Simulation summary

We ran r2SCAN on N_Si at the C49-TiSi2(010)/Si(001) interface (1.69×10¹⁴ atoms/cm²) (remark: another sort of site lies lower; an idealized interface; this method failed its lab check) and found that its Δφ_Bn, doped minus clean interface is -0.01 eV.